First-principles data

We ran r²SCAN on La2PPt7Rh (Amm2) and found that its DOS at EF is 0.42 per eV per atom. When H8Rh3 (Pm-3m) is calculated with r²SCAN, the DOS at EF is 0.29 per eV per atom.